Calculated properties

r²SCAN run on VCrRhIr (Pmmm) finished: volume of the conventional unit cell = 54.12 Å³, number of formula units Z = 1
r²SCAN run on Na4ScAs (I4/mmm) finished: volume of the conventional unit cell = 1169 Å³, number of atoms in the cell = 36
r²SCAN run on Mg2Rh5H11 (I-4m2) finished: volume of the conventional unit cell (Z = 2) = 315.0 Å³
r2SCAN+rVV10 run on Cr3TeBr6Cl (P3m1) finished: volume of the conventional unit cell (11 atoms) = 285.8 Å³
MACE-MPA-0 (machine-learned potential) run on Pb4Se3Te (Cmmm) finished: volume of the conventional unit cell = 505.0 Å³, number of formula units Z = 2
PET-MAD-S 1.6+D3(BJ) (machine-learned potential) run on PbZrN2 (P3m1) finished: volume of the conventional unit cell (4 atoms) = 78.03 Å³, volume per atom = 19.51 Å³
r2SCAN+rVV10 run on Ni3GeTe2 (P63/mmc) finished: volume of the conventional unit cell (Z = 2) = 217.0 Å³
PET-MAD-S 1.6 (machine-learned potential) run on Fr3Bi (P6_3/mmc) finished: volume of the conventional unit cell (Z = 2) = 472.7 Å³
r²SCAN run on RbNbB2O6 (Cm) finished: volume of the conventional unit cell = 310.6 Å³, number of atoms in the cell = 20
r²SCAN run on CuAu-ordered InGaSb2 (P-4m2) finished: volume of the conventional unit cell (4 atoms) = 127.8 Å³
vdW-DF2 run on LaMo2Si2C (P4/mmm) finished: volume of the conventional unit cell (6 atoms) = 105.1 Å³, volume per atom = 17.51 Å³
PET-MAD-S 1.6 (machine-learned potential) run on Mg2Pb3S3Se2 (R-3m) finished: volume of the conventional unit cell (hexagonal axes) = 723.8 Å³, number of formula units Z = 3